CsInPu2Cl8 (space group P2/m)
functional: r2SCAN+U
energy above hull: 73 meV/atom
density: 3.91 g/cm³